## HgInSeI (P3m1)
r²SCAN with spin–orbit coupling results
valence spin splitting: 0.00 meV
valence spin splitting coefficient α: 0.07 eV Å
conduction spin splitting: 0.00 meV
conduction spin splitting coefficient α: 0.11 eV Å

## Cd3BO7P (Pna21)
r2SCAN meta-GGA results
nearest neighbours (B–O): 1.38 Å
nearest neighbours (P–O): 1.54 Å
nearest neighbours (Cd–O): 2.20 Å